First-principles data

Q: What does r2SCAN give for ordered Rb0.5Na0.5InO2 (R-3m)?
A: The average volume per atom is 13.9 Å³ per atom.

Q: What does the study of a defect (r²SCAN, against HSE06's band edges) give for Ag on Ga's site in β-Ga2O3 (C2/m)?
A: The ΔHf of the defect at EF = E_VBM + Eg/2 in its most favorable growth limit is 2.59 eV.

Task: estimate the r2SCAN result for Co3FeS4 (P-43m).
Answer: imaginary dielectric function ε2 (interband only) at 0.5 eV 3.4, imaginary dielectric function ε2 (interband only) at 0.75 eV 4.9, imaginary dielectric function ε2 (interband only) at 1 eV 8.9, imaginary dielectric function ε2 (interband only) at 1.25 eV 5.1, imaginary dielectric function ε2 (interband only) at 1.5 eV 9.6 and imaginary dielectric function ε2 (interband only) at 2 eV 12

Task: estimate the HSE06 result for AlIr2Sc2 (Immm).
Answer: enthalpy of formation -1.11 eV/atom

Q: What does r2SCAN give for Ga2AuPdSr (I-4m2)?
A: The enthalpy of formation is -0.67 eV/atom.

Task: estimate the r2SCAN result for Mg6SrSi2 (P4/mmm).
Answer: average QTAIM charge of Sr 1.36 e, average QTAIM charge of Mg 0.57 e and average QTAIM charge of Si -2.38 e

Task: estimate the r²SCAN+rVV10 result for KCsAsP2 (Fmmm).
Answer: EFG Vzz (P) 6.80 ×10²¹ V/m² and η of the EFG at P 0.97

Task: estimate the r²SCAN+D3(BJ) result for a (100)-oriented Bi2CuY surface (P4/nmm) (thickness t = 9.0 Å).
Answer: WF 3.94 eV